First-principles data

orthorhombic C6H4CoN4O2 (space group P212121, No. 19) by r²SCAN+rVV10 shifted to the HSE06 gap -> index of refraction along a at a wavelength of 589 nm 1.73, b-axis refractive index at 589 nm 1.66, refractive index n in the crystallographic c direction at λ = 589 nm 2.06
orthorhombic Cu1 O3 Ra2 (space group Immm, No. 71) by r²SCAN+U -> calculated Kane energy at the minimum direct band gap 1.04 eV, calculated absorption onset offset E_onset − Eg 0.13 eV, birefringence Δn at 589 nm 1.669, refractive index at 589 nm 1.90